Compound, Space group, Theory, Result
ReClF3, P-1, r2SCAN+rVV10, electron density-of-states effective mass 15 m0; effective density of states in the conduction band at 300 K 1.5e+21 cm⁻³; energy difference between the first and second conduction bands 0.55 eV; effective mass (holes) 22 m0; hole density-of-states effective mass 18 m0; valence band effective density of states Nv at 300 K 1.9e+21 cm⁻³
C10H14Cl3NO5, "P21, No. 4", r2SCAN+rVV10, electron density-of-states effective mass 6.1 m0; effective density of states in the conduction band at 300 K 3.8e+20 cm⁻³; energy difference between the first and second conduction bands 0.00 eV; effective mass (holes) 13 m0; hole density-of-states effective mass 13 m0; valence band effective density of states Nv at 300 K 1.2e+21 cm⁻³
ZnLi2GeS4, "Pna21, No. 33", DFT-r2SCAN, electron density-of-states effective mass 3.6 m0; effective density of states in the conduction band at 300 K 1.7e+20 cm⁻³; energy difference between the first and second conduction bands 0.00 eV; effective mass (holes) 1.4 m0; hole density-of-states effective mass 1.6 m0; valence band effective density of states Nv at 300 K 5.1e+19 cm⁻³
LaAgMo2O8, I-4, DFT-r2SCAN, electron density-of-states effective mass 3.4 m0; effective density of states in the conduction band at 300 K 1.6e+20 cm⁻³; energy difference between the first and second conduction bands 0.17 eV; effective mass (holes) 11 m0; hole density-of-states effective mass 16 m0; valence band effective density of states Nv at 300 K 1.6e+21 cm⁻³
MnBa2O3, "C2/c, No. 15", r2SCAN+U, electron density-of-states effective mass 3.5 m0; effective density of states in the conduction band at 300 K 1.6e+20 cm⁻³; energy separation to the next conduction band of the same spin 0.00 eV; effective mass (holes) 29 m0; hole density-of-states effective mass 15 m0; valence band effective density of states Nv at 300 K 1.5e+21 cm⁻³
TiHf3Sr4O12, "P-1, No. 2", DFT-r2SCAN, electron density-of-states effective mass 1.9 m0; effective density of states in the conduction band at 300 K 6.8e+19 cm⁻³; energy difference between the first and second conduction bands 0.28 eV; effective mass (holes) 3.0 m0; hole density-of-states effective mass 6.3 m0; valence band effective density of states Nv at 300 K 3.9e+20 cm⁻³
C10H20N2O2, P-1, r2SCAN+rVV10, electron density-of-states effective mass 10 m0; effective density of states in the conduction band at 300 K 8.4e+20 cm⁻³; energy difference between the first and second conduction bands 0.05 eV; effective mass (holes) 16 m0; hole density-of-states effective mass 13 m0; valence band effective density of states Nv at 300 K 1.1e+21 cm⁻³
BaSb2Te4, Fdd2, r2SCAN+rVV10, electron density-of-states effective mass 1.9 m0; effective density of states in the conduction band at 300 K 6.7e+19 cm⁻³; energy difference between the first and second conduction bands 0.11 eV; effective mass (holes) 1.1 m0; hole density-of-states effective mass 1.9 m0; valence band effective density of states Nv at 300 K 6.4e+19 cm⁻³
Ba2CdAsP, Cmc21, r2SCAN+rVV10, electron density-of-states effective mass 0.21 m0; effective density of states in the conduction band at 300 K 2.5e+18 cm⁻³; energy difference between the first and second conduction bands 0.64 eV; effective mass (holes) 0.50 m0; hole density-of-states effective mass 0.58 m0; valence band effective density of states Nv at 300 K 1.1e+19 cm⁻³
zircon VGdO4, -, DFT-r2SCAN, electron density-of-states effective mass 1.2 m0; effective density of states in the conduction band at 300 K 3.4e+19 cm⁻³; energy separation to the next conduction band of the same spin 0.63 eV; effective mass (holes) 4.7 m0; hole density-of-states effective mass 7.5 m0; valence band effective density of states Nv at 300 K 5.1e+20 cm⁻³
SrSO4, "Pnma, No. 62", DFT-r2SCAN, electron density-of-states effective mass 0.50 m0; effective density of states in the conduction band at 300 K 8.8e+18 cm⁻³; energy difference between the first and second conduction bands 0.65 eV; effective mass (holes) 5.5 m0; hole density-of-states effective mass 11 m0; valence band effective density of states Nv at 300 K 9.2e+20 cm⁻³
MnF3, "C2/c, No. 15", r2SCAN+U, electron density-of-states effective mass 1.6 m0; effective density of states in the conduction band at 300 K 5.2e+19 cm⁻³; energy separation to the next conduction band of the same spin 1.52 eV; separation between the spin-up and spin-down conduction band minima 2.69 eV; effective mass (holes) 2.6 m0; hole density-of-states effective mass 3.4 m0